Simulation summary

## Cu2CdSiTe2S2 in C2
r2SCAN results
unit cell volume: 371.5 Å³
number of formula units Z: 2
volume per atom: 23.22 Å³

## SnGeTe4 in P-42c, No. 112
r2SCAN results
remark: doubtful: it relaxed to a cell whose proportions differ from the given one's by over 8%
unit cell volume: 449.5 Å³
number of formula units Z: 2

## cubic ReO3
PBE results
unit cell volume (Z = 1): 53.12 Å³

## ordered In0.5Ga0.25Al0.25As in Pmm2, No. 25
PET-OMat-S (machine-learned potential) results
unit cell volume: 212.2 Å³
number of atoms in the cell: 8